crystal	space group	functional	remark	result
glassy Ni69Co25P6	-	r2SCAN meta-GGA	a learned potential made the glass; some cells are partly ordered; this method failed its lab check	vibrational thermal conductivity at 300 K 1 W/(m K)
Cu2FeAlO4	P-3m1	r2SCAN+U	-	elastic constant (C11) 256 GPa; elastic constant (C12) 83.2 GPa; elastic constant (C13) 110 GPa; elastic constant (C33) 535 GPa; elastic constant (C44) 32.7 GPa; elastic constant (C14) -2.6 GPa